Simulation summary

Compound, Space group, Case, Theory, Remark, Result
Sn2SSe3, C2/m, -, PET-MAD-S 1.6+D3(BJ) (machine-learned potential), -, lowest optical-branch frequency at the BZ center (negative for an imaginary mode) 42.04 1/cm
BaPtF, R-3m, n-type conduction, HSE06 + spin-orbit coupling, -, thermopower at 900 K for a doping level of 1e+18 cm⁻³ -214 μV/K; thermopower at 900 K for a doping level of 1e+19 cm⁻³ -306 μV/K; thermopower at 900 K for a doping level of 1e+20 cm⁻³ -148 μV/K
Ag5F7, P-1, -, r²SCAN shifted to the HSE06 gap, -, long-wavelength refractive index 3.33; high-frequency dielectric constant 11.1; static electronic birefringence 2.637; 589 nm birefringence 0.751; energy at which direct absorption first reaches 1 per micrometre 0.80 eV; calculated excess of the optical onset over the energy gap 0.02 eV
Ru2O5, C2/c, -, r²SCAN, -, cell volume per atom 11 A^3/atom
Li2BeSiS4, I-4, -, r²SCAN, -, bulk modulus B 54 GPa
CrZr3S8, R-3m, -, r²SCAN+rVV10, -, calculated band gap 0.0 eV
La3Si, Pnma, (121) surface, PBEsol, perhaps lowered by a distortion, surface energy 1.0 J m⁻²
BaMg2(BO3)2, P-1, -, HSE06, -, calculated band gap 5.6 eV
Al2PuAmO6, Cm, -, HSE06, -, calculated minimum direct band gap 1.79 eV
SiPN3, P21, at 300 K, r²SCAN, -, phonon thermal conductivity along the a axis 110 W m⁻¹ K⁻¹; LTC along the b-axis 120 W m⁻¹ K⁻¹; lattice thermal conductivity κ_l in the c direction 110 W m⁻¹ K⁻¹
Ra4NiRe2O12, R-3m, -, r²SCAN+U, -, Weiss constant θ 0.68 K
CaNi2As2, P4/nmm, -, PBEsol, -, ΔE_f -0.7 eV per atom
HfNb3Mn8, Cm, -, r²SCAN, -, second-order elastic constant C11 232 GPa; second-order elastic constant C12 17.6 GPa; second-order elastic constant C13 53.8 GPa; second-order elastic constant C22 249 GPa; second-order elastic constant C23 27.6 GPa; second-order elastic constant C33 250 GPa
Bi3AsS6, P21/m, "(001) surface, ending in S over Bi and, on the other side, ending in S over Bi and S", r²SCAN+rVV10, -, surface energy γ̄ (mean of top and bottom surfaces) 0.32 J m⁻²; average tensile surface stress (τ_11 + τ_22)/2 0.3 N/m
BaHgSnS4, Ama2, -, r²SCAN+rVV10, -, average QTAIM atomic volume of Ba 27.0 Å3; average QTAIM atomic volume of Hg 24.6 Å3; average QTAIM atomic volume of Sn 17.7 Å3; average QTAIM atomic volume of S 30.8 Å3
Sc3Pd–a-ZrO2 interface, -, -, r²SCAN, a learned potential made the glass, vacuum work function of the electrode cleaved from the insulator 3.168 eV; unrelaxed work of adhesion 4.470 J m⁻²
Pt2Ni2GeSi, P4mm, -, PBEsol+DMFT, -, largest paramagnetic-state d-shell local moment at long times 0.017 μ_B; maximum instantaneous local moment of a d shell 0.952 μ_B; quasiparticle mass renormalisation 1.099
Y5CoAg2, Pbam, -, r²SCAN, -, average QTAIM atomic volume of Y 19.8 Å3; average QTAIM atomic volume of Co 32.7 Å3; average QTAIM atomic volume of Ag 38.0 Å3
HfTiTe3, P21/m, -, HSE06, -, calculated band gap 0.0 eV
CuAu6Zn2, C2/m, -, r²SCAN, -, V_zz(Cu) -2.29 ×10²¹ V/m²; quadrupole asymmetry parameter for copper 0.84; abs(C_Q) for Cu 12.2 MHz; highest Cu NQR frequency 6.78 MHz; V_zz(Zn) 0.95 ×10²¹ V/m²; quadrupole asymmetry parameter for zinc 0.38
MnSi(BO3)2, R-3, -, r²SCAN+U, -, u_rms of Mn along c at 298 K 0.072 Å; root-mean-square displacement of manganese perpendicular to the c axis at 298 K 0.076 Å; u_rms of Si along c at 298 K 0.061 Å; root-mean-square displacement of silicon perpendicular to the c axis at 298 K 0.052 Å; u_rms of B along c at 298 K 0.072 Å; root-mean-square displacement of boron perpendicular to the c axis at 298 K 0.058 Å
Ca14Si19, R-3c, -, r²SCAN, "metallic, and in good metals electrons carry most of the heat", K/G 1.46; longitudinal sound velocity 6.89 km s⁻¹; sound velocity v_T (shear mode) 4.13 km s⁻¹; average speed of sound 4.57 km s⁻¹; θ_Debye 482 K; lower limit of lattice thermal conductivity 1.1 W m⁻¹ K⁻¹
K3CdCl5, I4/mcm, -, r²SCAN+rVV10, -, E above hull 61 meV per atom; atomization energy per atom 3.16 eV per atom; crystal density 2.70 g/cm³
tantalum diboride (10-11) grown on RuAl2(111), -, -, r²SCAN+rVV10, this method failed a lab check: work of separation, work of separation per unit area 2.53 J m⁻²